Simulation summary

We ran DFT-r2SCAN on V$_2$TiSiC$_4$ in P3m1, No. 156 (+2.25% uniaxial strain along [0001], other dimensions held) and found that its lowest optical-branch frequency at the BZ center (negative for an imaginary mode) is 101.5 1/cm.

When K$_4$HgSb$_2$ in R-3m, No. 166 is calculated with DFT-r2SCAN, the lowest optical-branch frequency at the BZ center (negative for an imaginary mode) is 23.94 1/cm, the average lattice thermal conductivity at room temperature is 0.847 W m-1 K-1, the κ$_L$ perpendicular to c at room temperature is 0.855 W m-1 K-1, the lattice thermal conductivity parallel to c (300 K) is 0.831 W m-1 K-1 and the lattice thermal conductivity (κ$_{xx}$ + κ$_{yy}$ + κ$_{zz}$)/3 at room temperature with one isotope per element is 0.849 W m-1 K-1.

We ran DFT-PBEsol on LiSn2I5 in C2 and found that its lowest optical-branch frequency at the BZ center (negative for an imaginary mode) is 26.73 1/cm, its mean electronic dielectric constant ε$_∞$ is 8.273 and its polarization-averaged long-wavelength refractive index is 2.876.

When HfSn$_2$S$_4$Se$_2$ in Cm, No. 8 is calculated with PET-OMAD-S+D3(BJ) (machine-learned potential), the lowest optical-branch frequency at the BZ center (negative for an imaginary mode) is 48.94 1/cm.

We ran DFT-PBEsol on MnNiN2 in I-42d and found that its lowest optical-branch frequency at the BZ center (negative for an imaginary mode) is -48.31 1/cm.

We ran DFT-PBEsol on Cd5Sn3Se8 in R-3m (-3% biaxial strain in the (0001) plane) and found that its lowest optical-branch frequency at the BZ center (negative for an imaginary mode) is 37.79 1/cm.

When ZrPtS3Te in P3m1 (+0.5% biaxial strain in the (0001) plane) is calculated with r2SCAN+D3(BJ), the lowest optical-branch frequency at the BZ center (negative for an imaginary mode) is 28.28 1/cm.

When Hf2SiC in P63/mmc is calculated with BEEF-vdW, the lowest optical-branch frequency at the BZ center (negative for an imaginary mode) is 63.54 1/cm.

When PtRhB$_2$ in I-4m2, No. 119 (at 1.5 GPa) is calculated with PET-MAD-S 1.6 (machine-learned potential), the lowest optical-branch frequency at the BZ center (negative for an imaginary mode) is 131.1 1/cm.

When FeNi$_4$ in Immm, No. 71 (+1.5% biaxial strain in the (100) plane) is calculated with EAM (force field), the lowest optical-branch frequency at the BZ center (negative for an imaginary mode) is 104.9 1/cm.

When Mg$_4$ZnCu$_3$ in P4/mmm, No. 123 is calculated with DFT-PBEsol, the lowest optical-branch frequency at the BZ center (negative for an imaginary mode) is 37.88 1/cm, the phonon contribution to the basal-plane electrical resistivity at room temperature is 5.648 μΩ cm, the ρ$_{ph}$(300 K) along c is 5.783 μΩ cm, the electron-phonon coupling parameter is 0.331 and the electron mean free path λ (300 K) is 16.87 nm.

When ScI$_3$ in R-3, No. 148 (-1.5% biaxial strain in the (0001) plane) is calculated with DFT (LDA), the lowest optical-branch frequency at the BZ center (negative for an imaginary mode) is 46.97 1/cm.